Formula  Space group  Theory  Result
Al2(SeO4)3  R-3  hybrid DFT (HSE06)  unit cell volume (hexagonal axes) 1349 Å³; number of formula units Z 6
Cd2SnPbGe2P2As2  P1  MACE-MPA-0 (machine-learned potential)  unit cell volume (10 atoms) 249.3 Å³; volume per atom 24.93 Å³
Ti4Rh5Zn  P4/mmm  DFT (r2SCAN)  unit cell volume (Z = 1) 144.6 Å³; volume per atom 14.46 Å³
Ca2CdIBr5  Cm  r2SCAN+D3(BJ)  unit cell volume (18 atoms) 587.7 Å³
YWN3  C2/c  MACE-MPA-0+D3(BJ) (machine-learned potential)  unit cell volume 597.7 Å³; number of atoms in the cell 40
perovskite RbCoF3  -  DFT (PBEsol)  cell volume (Z = 1) 67.74 Å³; volume per atom 13.55 Å³
rock-salt LiCl  Fm-3m  PBE+D3(BJ)  cell volume V (8 atoms) 127.3 Å³
Zr2PtGa8  P4/mmm  DFT (r2SCAN)  unit-cell volume 189.8 Å³; number of atoms in the cell 11
MnBeSi  P4/nmm  DFT (r2SCAN)  unit cell volume 67.08 Å³; number of formula units Z 2
SnGeBi4Se8  Cm  DFT-LDA  cell volume 735.8 Å³; number of formula units Z 2
sinoite (Si2N2O)  -  MACE-MPA-0 (machine-learned potential)  volume of the conventional unit cell 243.9 Å³; number of formula units Z 4
Sn5Si9  Imm2  DFT (PBEsol)  cell volume V (Z = 2) 688.0 Å³; volume per atom 24.57 Å³
Ca3Bi3As2PS3  Cm  DFT (r2SCAN)  volume of the unit cell (24 atoms) 613.3 Å³
Fe3Pt4Si  I4/mmm  DFT (r2SCAN)  unit cell volume 221.5 Å³; number of formula units Z 2; volume per atom 13.85 Å³
Pb6Te3SeS2  Pmmm  GAM  unit cell volume 412.2 Å³; number of formula units Z 1; volume per atom 34.35 Å³
SrNiTeO6  P312  r2SCAN+rVV10  unit-cell volume (9 atoms) 117.4 Å³